Q: What does r²SCAN with HSE06 band edges give for Ti_Sb in ScTiSbO6 (space group P-31c)?
A: The trap level Et − Ev (0/1-) is 0.86 eV and the trap depth Ec − Et (0/1-) is 3.58 eV.

Task: estimate the r²SCAN with HSE06 band edges result for Ru_Ge in zincblende Ge0.5Si0.5 (remark: further charges may be stable).
Answer: trap level Et − Ev (0/1-) 0.83 eV and trap depth Ec − Et (0/1-) 0.27 eV